Calculated properties

r2SCAN+rVV10 gives BiTeO4 (Cc, No. 9) a hydrostatic piezoelectric coefficient d_h of 3.1 pC/N, a largest shear component of the piezoelectric tensor d_ij of 73.2 pC/N and a largest squared coupling factor of the thickness-shear mode of 22.2 %.